DFT results

PBEsol+DMFT predicts that Cu₃NiCo₃ (space group Fmm2, No. 42) has an electronic heat capacity coefficient of 91.63 mJ/(mol K²).
DFT-r2SCAN gives FeMnCuTe₄ (space group P4₁22, No. 91) an E_hull of 54 meV per atom, a cohesive energy of 3.19 eV per atom, a DOS at EF of 0.45 per eV per atom, an unenhanced Sommerfeld coefficient γ of 7.35 mJ/(mol K²), a theoretical density of 6.51 g/cc and an energy of formation including the spin-orbit interaction of -0.208 eV per atom.
DFT-r2SCAN predicts that AgFeHf₂ (space group P4/mmm, No. 123) has an E_hull of 100 meV per atom, a cohesive energy of 5.13 eV per atom, a DOS at EF of 0.70 per eV per atom, an unenhanced Sommerfeld coefficient γ of 6.64 mJ/(mol K²), a theoretical density of 12.16 g/cc and an energy of formation including the spin-orbit interaction of -0.068 eV per atom.
r2SCAN+DMFT at 600 K with a fixed double counting gives Pt₄Ni₃ (space group I4/mmm, No. 139) (double counting: fixed, bands: r2scan, kelvin: 600) a minimum of the magnetic-ion character at the VBM and at the CBM (DMFT, 0 if gapless or if the gap is set by a wide band) of 0.00 % and an electronic heat capacity coefficient by DMFT of 43.4 mJ/(mol K²).
DFT-r2SCAN gives Y2Cu2Ga (space group Cmmm) an E_hull of 34 meV per atom, a cohesive energy of 4.19 eV per atom, a DOS at EF of 0.56 per eV per atom, an unenhanced Sommerfeld coefficient γ of 6.60 mJ/(mol K²) and a theoretical density of 6.27 g/cc.
r2SCAN+U gives Mn₅MgO₈ (space group I4̄m2, No. 119) a vibrational entropy at 50 K of 10 J/(mol K), a vibrational entropy at 100 K of 48 J/(mol K), a vibrational entropy at 200 K of 148 J/(mol K), a vibrational entropy at 298 K of 242 J/(mol K), a vibrational entropy at 600 K of 451 J/(mol K) and a vibrational entropy at 1000 K of 622 J/(mol K).
PBEsol+DMFT gives Ni₂MnTa (space group P4/mmm, No. 123) an electronic heat capacity coefficient of 43.72 mJ/(mol K²).
PBEsol+DMFT predicts that a sheet of 2H-VSe2 (space group P63/mmc) (3 layers) has an electronic heat capacity coefficient of 16.548 mJ/(mol K²).